* ZnTe (F-43m), Al on Zn's site next to N on Te's site: hybrid DFT (HSE06) binding energy (positive if they attract) (Al_Zn(+1) + N_Te(-1) → Al_Zn–N_Te(0)) 0.89 eV
* alpha-quartz SiO2, pair made of Mg substituting for Si and N substituting for O: DFT (r2SCAN) (remark: Mg_Si–N_O(-3) may not be converged; Mg_Si–N_O can rearrange into a lower defect) binding energy (positive if they attract) (Mg_Si(-2) + N_O(-1) → Mg_Si–N_O(-3)) -2.05 eV
* HfO2 (Pca21), Sc on Hf's site next to Si on Hf's site: DFT (r2SCAN) binding energy (positive if they attract) (Sc_Hf(-1) + Si_Hf(+1) → Sc_Hf–Si_Hf(0)) 0.34 eV, binding energy (positive if they attract) (Sc_Hf(-1) + Si_Hf(0) → Sc_Hf–Si_Hf(-1)) 0.16 eV, binding energy (positive if they attract) (Sc_Hf(-1) + Si_Hf(-1) → Sc_Hf–Si_Hf(-2)) 0.10 eV, binding energy (positive if they attract) (Sc_Hf(-1) + Si_Hf(-2) → Sc_Hf–Si_Hf(-3)) -0.09 eV
* ZB InP, pair made of Zn substituting for In and a missing In atom: hybrid DFT (HSE06) (remark: Zn_In–v_In can rearrange into a lower defect; v_In can rearrange into a lower defect) binding energy (positive if they attract) (Fermi level at the conduction band's bottom) -0.75 eV
* CuAu-I ordered InGaAs2 (P-4m2), Si on In's site next to Si on In's site, an ordered alloy: hybrid DFT (HSE06) binding energy (positive if they attract) (Si_In(+1) + Si_In(+1) → Si_In–Si_In(+2)) -0.30 eV
* 4H-SiC (P6_3mc), pair made of Ga substituting for Si and Mg substituting for Si: hybrid DFT (HSE06) binding energy (positive if they attract) (Ga_Si(-1) + Mg_Si(+1) → Ga_Si–Mg_Si(0)) 0.42 eV, binding energy (positive if they attract) (Ga_Si(-1) + Mg_Si(0) → Ga_Si–Mg_Si(-1)) 0.08 eV, binding energy (positive if they attract) (Ga_Si(-1) + Mg_Si(-1) → Ga_Si–Mg_Si(-2)) -0.29 eV, binding energy (positive if they attract) (Ga_Si(-1) + Mg_Si(-2) → Ga_Si–Mg_Si(-3)) -1.01 eV
* cubic In2O3, pair made of Zn substituting for In and Zn substituting for In: PBE0 (remark: the host may rearrange around Zn_In–Zn_In(+1); the host may rearrange around Zn_In(+1)) binding energy (positive if they attract) (Zn_In(0) + Zn_In(+1) → Zn_In–Zn_In(+1)) 1.46 eV
* sinoite (Si2N2O), pair made of B substituting for Si and a missing O atom: hybrid DFT (HSE06) binding energy (positive if they attract) (B_Si(-1) + v_O(+2) → B_Si–v_O(+1)) 4.21 eV, binding energy (positive if they attract) (B_Si(0) + v_O(0) → B_Si–v_O(0)) 2.96 eV, binding energy (positive if they attract) (B_Si(-1) + v_O(0) → B_Si–v_O(-1)) 0.14 eV
* rhombohedral perovskite LaAlO3, pair made of F substituting for O and H in an interstitial position: hybrid DFT (HSE06) binding energy (positive if they attract) (between neutral defects) 2.94 eV
* zinc-blende SiGe (F-43m), pair made of Ga substituting for Si and F in an interstitial position, modeled as an ordered alloy: hybrid DFT (HSE06) (remark: Ga_Si–F_i can rearrange into a lower defect; F_i can rearrange into a lower defect) binding energy (positive if they attract) (Ga_Si(-1) + F_i(-1) → Ga_Si–F_i(-2)) -0.36 eV
* baddeleyite (ZrO2), pair made of Mg substituting for Zr and Nb substituting for Zr: hybrid DFT (HSE06) binding energy (positive if they attract) (Mg_Zr(-2) + Nb_Zr(+1) → Mg_Zr–Nb_Zr(-1)) 0.55 eV, binding energy (positive if they attract) (Mg_Zr(-2) + Nb_Zr(0) → Mg_Zr–Nb_Zr(-2)) 0.10 eV, binding energy (positive if they attract) (Mg_Zr(-2) + Nb_Zr(-1) → Mg_Zr–Nb_Zr(-3)) -0.30 eV
* beta-Si3N4 (P6_3/m), pair made of B substituting for Si and Mg substituting for Si: hybrid DFT (HSE06) binding energy (positive if they attract) (Fermi level at mid-gap) -1.09 eV, binding energy (positive if they attract) (Fermi level at the conduction band's bottom) -1.09 eV, binding energy (positive if they attract) (between neutral defects) 0.95 eV